Computed values

HgZnS2 in Pmn21 by r2SCAN -> strongest Raman line 61 cm-1, strongest Raman line percent of area 25, strongest Raman line efficiency 620 ×10⁻⁹ per cm per sr, total Raman efficiency 2500 ×10⁻⁹ per cm per sr, mean electronic permittivity 6.89
zinc hexathiohypodiphosphate in C2/m by r2SCAN+rVV10 and r2SCAN -> strongest Raman line 386 cm-1, strongest Raman line percent of area 39, strongest Raman line efficiency 1700 ×10⁻⁹ per cm per sr, total Raman efficiency 4200 ×10⁻⁹ per cm per sr, mean electronic permittivity 6.04
beta-selenious anhydride in Pmc21 by r2SCAN+rVV10 and r2SCAN -> strongest Raman line 885 cm-1, strongest Raman line percent of area 20, strongest Raman line efficiency 530 ×10⁻⁹ per cm per sr, total Raman efficiency 2600 ×10⁻⁹ per cm per sr, mean electronic permittivity 3.98